Computed values

With DFT (r2SCAN), we obtain for In5Hf3 [Cmmm] a mean atoms-in-molecules (AIM) charge on Hf of 0.88 e and a mean atoms-in-molecules (AIM) charge on In of -0.53 e. Calculations on ScSbF6 [P21] with r²SCAN+rVV10 yield a cell volume per atom of 13 Å³ per atom. With SevenNet-l3i5 (machine-learned potential), we obtain for Pd5MnCd4 [P4/mmm] (remark: not the ground state) a cell volume per atom of 17 Å³ per atom. Calculations on Cu2ZnGaS4 [I-42m] with DFT (r2SCAN) yield a Re εr at 633 nm wavelength of 3.8 and an imaginary permittivity ε″ at 633 nm of 1.1. Calculations on MnV5P6O24 [P1] with r²SCAN+U yield an elastic stiffness C11 of 150 GPa, an elastic stiffness C12 of 112 GPa, an elastic stiffness C13 of 106 GPa, an elastic stiffness C22 of 197 GPa, an elastic stiffness C23 of 115 GPa and an elastic stiffness C33 of 232 GPa. Calculations on YCe2Na3Se6 [C2/m] with r²SCAN+rVV10 yield a main component Vzz of the EFG tensor at Y of 0.70 ×10²¹ V/m² and a η of the EFG at Y of 0.42. Calculations on Cu4CaBa2O8 [Cmmm] with hybrid DFT (HSE06) yield a magnitude of the largest Cu magnetic moment within atomic spheres of 0.56 μ_B. Calculations on Ta3Mo5 [Im-3m] with DFT (PBEsol) yield an electron-phonon resistivity at 300 K of 4 uOhm cm. Calculations on Sn3PtCa3Ge2 [P-62m] with DFT (r2SCAN) yield a ratio of absorption cross-section to particle volume for a small sphere suspended in water at wavelengths of 400 to 700 nm of 14 μm²/μm³ and a ratio of absorption cross-section to particle volume for a small sphere suspended in water at wavelengths of 700 to 1350 nm of 4.8 μm²/μm³. With DFT (r2SCAN), we obtain for a MgCa3O(210) slab [Pm-3m] a workfunction of 2.9 eV. Calculations on NiFe2S4 [Fd-3m] with DFT (r2SCAN) yield an E_form of -0.5 eV atom⁻¹. Calculations on Mg3PoO6 [R-3] with DFT (r2SCAN) yield an average electron effective mass of 0.51 m₀. Calculations on FeThSi [P4/nmm] with DFT (r2SCAN) yield a theoretical density of 9.12 g/cm^3, a signed distance to the hull of all other phases (positive above) of 2 meV atom⁻¹, an energy of cohesion of 5.60 eV atom⁻¹ and a total DOS at the Fermi energy of 0.56 per eV per atom. With rev-vdW-DF2, we obtain for Bi3S3O2 [I4/mmm] (at 1 gigapascals) a calculated band gap of 0.3 eV. With DFT (r2SCAN), we obtain for Sn4Rh4Mg3 [Immm] a main component Vzz of the EFG tensor at Sn of -19.1 ×10²¹ V/m² and a η of the EFG at Sn of 0.45. Calculations on MgTlIO6 [P312] with DFT (r2SCAN) yield a mh* (ab plane) of 16 m₀ and a hole effective mass along the c axis of 2.6 m₀.